CsYHf2O6 [P2/m] by r2SCAN0 → theoretical min. direct gap 5.63 eV, mass density 6.06 g/cc, formation energy ΔE_cp relative to the most competing phases 65 meV/atom
B2NP [Pmc2_1] by PET-MAD-S 1.6+D3(BJ) (machine-learned potential) → min. optical phonon freq. at Γ (imag. as negative) 269.3 1/cm
Ti4TaMo [C2/m] by r2SCAN → bulk modulus B_0 141 GPa
Sn2S3 [P21/m], sheet, 1 layer by rVV10 → cleaving energy 0.4 J m-2
MgTi2MnIr2Al2 [P-4m2] by r2SCAN+SOC → magnetic anisotropy constant K 1.00 MJ/m³, magnetic anisotropy energy (MAE) 0.74 meV per magnetic atom
CaCo2Si2 [I4/mmm] by LAK → mean density of states in a window of roughly ±0.2 eV centred on E_F 0.319 states/eV per atom
Ga2Al4O9 [P-3c1], n-type carriers by r2SCAN+SOC → Seebeck coefficient S at T = 300 K and doping concentration 1e+18 cm⁻³ -368 μV/K, Seebeck coefficient S at T = 300 K and doping concentration 1e+19 cm⁻³ -180 μV/K, Seebeck coefficient S at T = 300 K and doping concentration 1e+20 cm⁻³ -56 μV/K
Li3VO4·6H2O [R3], valence-band holes by HSE06+SOC (remark: The holes are so heavy that they may hop rather than move in bands, which the calculation assumes) → Seebeck coefficient S at T = 600 K and doping concentration 1e+18 cm⁻³ 870 μV/K, Seebeck coefficient S at T = 600 K and doping concentration 1e+19 cm⁻³ 672 μV/K, Seebeck coefficient S at T = 600 K and doping concentration 1e+20 cm⁻³ 473 μV/K, Seebeck coefficient S at T = 600 K and doping concentration 1e+21 cm⁻³ 273 μV/K
NaBrO3 [P213], electrons by r2SCAN+SOC → Seebeck coefficient S at T = 300 K and doping concentration 1e+18 cm⁻³ -761 μV/K, Seebeck coefficient S at T = 300 K and doping concentration 1e+19 cm⁻³ -562 μV/K, Seebeck coefficient S at T = 300 K and doping concentration 1e+20 cm⁻³ -364 μV/K, Seebeck coefficient S at T = 300 K and doping concentration 1e+21 cm⁻³ -168 μV/K
CaC2 [I4/mmm], electrons by HSE06+SOC → Seebeck coefficient S at T = 900 K and doping concentration 1e+18 cm⁻³ -611 μV/K, Seebeck coefficient S at T = 900 K and doping concentration 1e+19 cm⁻³ -414 μV/K, Seebeck coefficient S at T = 900 K and doping concentration 1e+20 cm⁻³ -222 μV/K, Seebeck coefficient S at T = 900 K and doping concentration 1e+21 cm⁻³ -74 μV/K
BaNiSi [P2_13] by r2SCAN → zz component of the Ba electric-field-gradient tensor in its principal axis system -5.90 ×10²¹ V/m², EFG asymmetry (Ba) 0.00, abs(C_Q) for Ba 33.7 MHz, highest zero-field quadrupole resonance frequency of the Ba nuclei 16.8 MHz, zz component of the Ni electric-field-gradient tensor in its principal axis system 2.41 ×10²¹ V/m², EFG asymmetry (Ni) 0.00
Li4AgAu3O4 [C2/m] by PBEsol → min. optical phonon freq. at Γ (imag. as negative) 45.69 1/cm
RbYCuBr5 [C2/c] by r2SCAN+rVV10 → 4p-projected electron count per Rb site in the occupied bands 6.0, occupied Rb 4p band center relative to the valence band maximum -10.73 eV, 4d-projected electron count per Y site in the occupied bands 1.7, 3d-projected electron count per Cu site in the occupied bands 9.9, occupied Cu 3d band center relative to the valence band maximum -0.49 eV, 4p-projected electron count per Br site in the occupied bands 5.5
Ag4Cu5 [I4/mmm] by r2SCAN → mean density of states in a window of roughly ±0.2 eV centred on E_F 0.305 states/eV per atom
tungsten telluride [P-6m2], (0001) in-plane biaxial strain of -0.5% by r2SCAN (remark: doubtful) → electron effective mass 0.47 m_e
Ag2OF [Imma] by r2SCAN → silver 4d density of states at the Fermi energy per eV per silver atom 0.065, oxygen 2p density of states at the Fermi energy per eV per oxygen atom 0.10, fluorine 2p density of states at the Fermi energy per eV per fluorine atom 0.018
inverse Heusler Fe2NiSi by HSE06 → theoretical band gap in one spin channel 1.10 eV
Ca3Cd2 [Immm] by PBEsol → volume 30 Å³ per atom
Na2TlYF8 [Pmmm] by r2SCAN shifted to the HSE06 gap → index of refraction along a at a wavelength of 589 nm 1.56, refractive index at 589 nm for light polarized along b 1.54, refractive index along the c axis at 589 nm 1.56
Ca2YHfAs4 [P2/m] by r2SCAN → avg. Bader charge (Ca) 1.43 e, avg. Bader charge (Y) 1.80 e, avg. Bader charge (Hf) 1.89 e, avg. Bader charge (As) -1.64 e
BaPdTe [P63/mmc] by r2SCAN+rVV10 shifted to the HSE06 gap → refractive index extrapolated to infinite wavelength 3.19, high-frequency dielectric constant 10.2, RI at 589 nm 3.84, static electronic birefringence 0.544, refractive-index anisotropy at 589 nm 0.754, threshold energy for direct absorption of 1 per micrometer 0.86 eV
Li(NH3)2NH2 [C222_1] by r2SCAN+rVV10 → shortest N–H distance 1.02 Å, shortest Li–N distance 2.04 Å
Rb2Ac2HfS6 [C2/m] by r2SCAN+rVV10 → zz component of the Rb electric-field-gradient tensor in its principal axis system -4.44 ×10²¹ V/m², EFG asymmetry (Rb) 0.22, abs(C_Q) for Rb 14.3 MHz, highest zero-field quadrupole resonance frequency of the Rb nuclei 7.23 MHz, zz component of the Ac electric-field-gradient tensor in its principal axis system 19.5 ×10²¹ V/m², EFG asymmetry (Ac) 0.18
Yb3Ag2 [P4/mbm] by r2SCAN → ytterbium 5d density of states at the Fermi energy per eV per ytterbium atom 0.68, ytterbium 4f density of states at the Fermi energy per eV per ytterbium atom 0.65, silver 4d density of states at the Fermi energy per eV per silver atom 0.042